r2SCAN gives SrYRh₂In₄ [No. 38] an In 5p electron count per atom (filled states) of 2.2 and an occupied In 5p band center relative to the Fermi level of -2.70 eV.

r²SCAN+rVV10 predicts that K(110) on RuSi(110) (caesium chloride structure) has a work of separation (WoS) of 1.25 J/m^2, an adhesion energy Wad (capped at twice the metal's surface energy) of 0.26 J/m^2, a θc of 0 degrees and an interface distance d_int of 2.88 Å.

PET-OMAD-S+D3(BJ) (machine-learned potential) predicts that CsRbLi₂TiSe₄ [No. 3] has a lowest optical phonon frequency at Γ (imaginary shown as negative) of 38.28 cm⁻¹.

r2SCAN gives Fe₂Pd₃Pt₂ [No. 12] a magnitude of the Fe spin magnetic moment with spin-orbit coupling of 3.45 μB, a magnitude of the Pd spin magnetic moment with spin-orbit coupling of 0.26 μB, a magnitude of the Pt spin magnetic moment with spin-orbit coupling of 0.42 μB and a total spin moment M_spin with spin–orbit coupling (SOC) of 8.24 μB per formula unit.

r2SCAN predicts that SrAgF₄ [No. 12] has a u_rms(F) along a at 298 K of 0.126 Å, an RMS atomic displacement (F, b axis, 298 K) of 0.126 Å and an rms vibrational amplitude of fluorine in the c direction at 298 K of 0.124 Å.

r²SCAN with HSE06's shift predicts that amorphous In70Ge25Sn5 oxide (remark: a learned potential made the glass) has a refractive index at a wavelength of 633 nm of 2.038.

HSE06 predicts that TlSrF₃ [No. 221] has an E_onset (α = 10 μm⁻¹) of 6.057 eV, an optical reflectance for 589 nm light of 4.970 %, a RI at 589 nm of 1.574, an optical extinction coefficient at a wavelength of 589 nm of 0.000, a RI at 193 nm of 2.093 and an optical extinction coefficient at a wavelength of 193 nm of 0.260.

r²SCAN+SOC gives ordered Hf₀.₂Zr₀.₈ [No. 87] a formation energy from the elements of 0.1 eV atom⁻¹.